{"compound": "PtNi7", "space_group": "P-6m2", "system": "+1.2% biaxial strain in the (0001) plane", "method": "PBEsol+DMFT", "γel [mJ/(mol K²)]": 151.68}
{"compound": "TaRuFe4", "space_group": "F-43m", "method": "PBEsol+DMFT", "γel [mJ/(mol K²)]": 84.06}
{"compound": "Y6CoBiSb", "space_group": "P-6", "method": "PBEsol+DMFT", "γel [mJ/(mol K²)]": 31.788}
{"compound": "Pd4In", "space_group": "Imma", "method": "PBEsol+DMFT", "γel [mJ/(mol K²)]": 6.305}